Simulation summary

We ran DFT-r2SCAN on the Y-Zn-In compound Y2Zn3In3 in Pmmm, no. 47 and found that its plasma frequency is 5.19 eV, its rms Fermi velocity is 7.28 ×10⁵ m/s, its resistivity times mean free path is 14.1 ×10⁻¹⁶ Ω m², its lowest plasma frequency is 4.73 eV, its highest plasma frequency is 5.53 eV and its resistivity times mean free path along best axis is 12.6 ×10⁻¹⁶ Ω m².
We ran DFT-r2SCAN on the Sr-Sc-Au compound SrScAu2 in Fm-3m, no. 225 and found that its plasma frequency is 5.77 eV, its rms Fermi velocity is 6.03 ×10⁵ m/s and its resistivity times mean free path is 9.47 ×10⁻¹⁶ Ω m².
We ran DFT-r2SCAN on lanthanum scandium magnesium germanide (LaScMgGe2) in I-4m2, no. 119 and found that its plasma frequency is 2.71 eV, its rms Fermi velocity is 4.78 ×10⁵ m/s, its resistivity times mean free path is 33.3 ×10⁻¹⁶ Ω m², its lowest plasma frequency is 2.28 eV, its highest plasma frequency is 3.42 eV and its resistivity times mean free path along best axis is 22.3 ×10⁻¹⁶ Ω m².
We ran DFT-r2SCAN on the Fe-Pt-Al compound FePt2Al4 in R-3m, no. 166 and found that its plasma frequency is 3.68 eV, its rms Fermi velocity is 6.02 ×10⁵ m/s, its resistivity times mean free path is 23.7 ×10⁻¹⁶ Ω m², its lowest plasma frequency is 2.91 eV, its highest plasma frequency is 4.01 eV and its resistivity times mean free path along best axis is 19.7 ×10⁻¹⁶ Ω m².
We ran DFT-r2SCAN on the Sr-Ga compound Sr5Ga3 in I4/mcm, no. 140 and found that its plasma frequency is 1.69 eV, its rms Fermi velocity is 2.54 ×10⁵ m/s, its resistivity times mean free path is 47.6 ×10⁻¹⁶ Ω m², its lowest plasma frequency is 1.39 eV, its highest plasma frequency is 1.82 eV and its resistivity times mean free path along best axis is 42.8 ×10⁻¹⁶ Ω m².
When La3Pd8Ag in R3m is calculated with DFT-r2SCAN, the plasma frequency is 2.06 eV, the rms Fermi velocity is 2.93 ×10⁵ m/s, the resistivity times mean free path is 37.8 ×10⁻¹⁶ Ω m², the lowest plasma frequency is 1.78 eV, the highest plasma frequency is 2.18 eV and the resistivity times mean free path along best axis is 33.8 ×10⁻¹⁶ Ω m².
When Y2AgAu4Al3 in P-4m2 is calculated with DFT-r2SCAN, the plasma frequency is 5.19 eV, the rms Fermi velocity is 6.12 ×10⁵ m/s, the resistivity times mean free path is 11.7 ×10⁻¹⁶ Ω m², the lowest plasma frequency is 3.58 eV, the highest plasma frequency is 5.83 eV and the resistivity times mean free path along best axis is 9.26 ×10⁻¹⁶ Ω m².
We ran DFT-r2SCAN on the Cr-Co-Pt compound CrCoPt2 in P4/mmm, no. 123 and found that its plasma frequency is 4.62 eV, its rms Fermi velocity is 4.42 ×10⁵ m/s, its resistivity times mean free path is 11.5 ×10⁻¹⁶ Ω m², its lowest plasma frequency is 4.21 eV, its highest plasma frequency is 4.81 eV and its resistivity times mean free path along best axis is 10.7 ×10⁻¹⁶ Ω m².
We ran DFT-r2SCAN on the W-Mo compound WMo15 in Cmmm, no. 65 and found that its plasma frequency is 8.14 eV, its rms Fermi velocity is 8.63 ×10⁵ m/s, its resistivity times mean free path is 6.80 ×10⁻¹⁶ Ω m², its lowest plasma frequency is 8.06 eV, its highest plasma frequency is 8.23 eV and its resistivity times mean free path along best axis is 6.61 ×10⁻¹⁶ Ω m².
When Cs3Ce3MnS8 in R-3m is calculated with r2SCAN+rVV10, the plasma frequency is 0.14 eV, the rms Fermi velocity is 0.14 ×10⁵ m/s, the resistivity times mean free path is 375 ×10⁻¹⁶ Ω m², the lowest plasma frequency is 0.02 eV, the highest plasma frequency is 0.18 eV and the resistivity times mean free path along best axis is 254 ×10⁻¹⁶ Ω m².
We ran DFT-r2SCAN on La2Nb2N5 in C2/m and found that its plasma frequency is 2.45 eV, its rms Fermi velocity is 4.41 ×10⁵ m/s, its resistivity times mean free path is 39.1 ×10⁻¹⁶ Ω m², its lowest plasma frequency is 1.79 eV, its highest plasma frequency is 3.30 eV and its resistivity times mean free path along best axis is 24.0 ×10⁻¹⁶ Ω m².
We ran DFT-r2SCAN on LiNb8O10 in I41/amd and found that its plasma frequency is 1.69 eV, its rms Fermi velocity is 1.81 ×10⁵ m/s, its resistivity times mean free path is 34.0 ×10⁻¹⁶ Ω m², its lowest plasma frequency is 1.20 eV, its highest plasma frequency is 1.89 eV and its resistivity times mean free path along best axis is 27.8 ×10⁻¹⁶ Ω m².
When the La-Ir-Sn compound La2IrSn4 in Amm2, no. 38 is calculated with DFT-r2SCAN, the plasma frequency is 3.28 eV, the rms Fermi velocity is 4.71 ×10⁵ m/s, the resistivity times mean free path is 23.0 ×10⁻¹⁶ Ω m², the lowest plasma frequency is 2.03 eV, the highest plasma frequency is 3.86 eV and the resistivity times mean free path along best axis is 16.7 ×10⁻¹⁶ Ω m².
When the Sr-Rh-Sn compound Sr2RhSn2 in C2/m, no. 12 is calculated with DFT-r2SCAN, the plasma frequency is 2.56 eV, the rms Fermi velocity is 3.66 ×10⁵ m/s, the resistivity times mean free path is 31.7 ×10⁻¹⁶ Ω m², the lowest plasma frequency is 1.51 eV, the highest plasma frequency is 3.59 eV and the resistivity times mean free path along best axis is 17.5 ×10⁻¹⁶ Ω m².
We ran DFT-r2SCAN on CaMg4Ag in Pmma and found that its plasma frequency is 4.92 eV, its rms Fermi velocity is 7.23 ×10⁵ m/s, its resistivity times mean free path is 15.8 ×10⁻¹⁶ Ω m², its lowest plasma frequency is 3.72 eV, its highest plasma frequency is 5.60 eV and its resistivity times mean free path along best axis is 12.6 ×10⁻¹⁶ Ω m².
We ran DFT-r2SCAN on Sr2Pt2Au in Immm and found that its plasma frequency is 4.00 eV, its rms Fermi velocity is 6.74 ×10⁵ m/s, its resistivity times mean free path is 21.9 ×10⁻¹⁶ Ω m², its lowest plasma frequency is 3.17 eV, its highest plasma frequency is 4.80 eV and its resistivity times mean free path along best axis is 17.3 ×10⁻¹⁶ Ω m².
When the Pd-Cu-Ga compound Pd5Cu2Ga in Pbam, no. 55 is calculated with DFT-r2SCAN, the plasma frequency is 4.27 eV, the rms Fermi velocity is 6.23 ×10⁵ m/s, the resistivity times mean free path is 17.8 ×10⁻¹⁶ Ω m², the lowest plasma frequency is 3.92 eV, the highest plasma frequency is 4.87 eV and the resistivity times mean free path along best axis is 13.5 ×10⁻¹⁶ Ω m².
We ran DFT-r2SCAN on La3ZnAl2 in P4/mmm and found that its plasma frequency is 3.18 eV, its rms Fermi velocity is 3.92 ×10⁵ m/s, its resistivity times mean free path is 22.6 ×10⁻¹⁶ Ω m², its lowest plasma frequency is 3.08 eV, its highest plasma frequency is 3.38 eV and its resistivity times mean free path along best axis is 19.8 ×10⁻¹⁶ Ω m².
We ran DFT-r2SCAN on the W-Mn-Co compound WMnCo2 in P4/mmm, no. 123 and found that its plasma frequency is 4.25 eV, its rms Fermi velocity is 3.60 ×10⁵ m/s, its resistivity times mean free path is 11.1 ×10⁻¹⁶ Ω m², its lowest plasma frequency is 3.93 eV, its highest plasma frequency is 4.82 eV and its resistivity times mean free path along best axis is 8.54 ×10⁻¹⁶ Ω m².
We ran DFT-r2SCAN on BaSr2Al2Sn2 in Immm and found that its plasma frequency is 2.19 eV, its rms Fermi velocity is 4.48 ×10⁵ m/s, its resistivity times mean free path is 48.0 ×10⁻¹⁶ Ω m², its lowest plasma frequency is 0.79 eV, its highest plasma frequency is 2.81 eV and its resistivity times mean free path along best axis is 28.3 ×10⁻¹⁶ Ω m².
We ran DFT-r2SCAN on the Sr-Ca-La-Co compound SrCaLa2Co in P4/mmm, no. 123 and found that its plasma frequency is 2.44 eV, its rms Fermi velocity is 3.34 ×10⁵ m/s, its resistivity times mean free path is 29.5 ×10⁻¹⁶ Ω m², its lowest plasma frequency is 2.26 eV, its highest plasma frequency is 2.53 eV and its resistivity times mean free path along best axis is 28.0 ×10⁻¹⁶ Ω m².
When the Ca-Zn-Sn compound Ca6Zn5Sn in Immm, no. 71 is calculated with DFT-r2SCAN, the plasma frequency is 4.58 eV, the rms Fermi velocity is 6.19 ×10⁵ m/s, the resistivity times mean free path is 15.6 ×10⁻¹⁶ Ω m², the lowest plasma frequency is 3.66 eV, the highest plasma frequency is 5.13 eV and the resistivity times mean free path along best axis is 13.2 ×10⁻¹⁶ Ω m².
We ran DFT-r2SCAN on Mg2PtGe in P21/m and found that its plasma frequency is 5.38 eV, its rms Fermi velocity is 7.20 ×10⁵ m/s, its resistivity times mean free path is 13.1 ×10⁻¹⁶ Ω m², its lowest plasma frequency is 4.34 eV, its highest plasma frequency is 6.58 eV and its resistivity times mean free path along best axis is 9.23 ×10⁻¹⁶ Ω m².
When titanium antimonide (Ti10Sb7) in P-31m, no. 162 is calculated with DFT-r2SCAN, the plasma frequency is 1.85 eV, the rms Fermi velocity is 1.83 ×10⁵ m/s, the resistivity times mean free path is 29.4 ×10⁻¹⁶ Ω m², the lowest plasma frequency is 1.81 eV, the highest plasma frequency is 1.94 eV and the resistivity times mean free path along best axis is 29.1 ×10⁻¹⁶ Ω m².